r2SCAN predicts that YTiFe4 (space group F-43m) has a formation energy per atom of -0.1 eV per atom.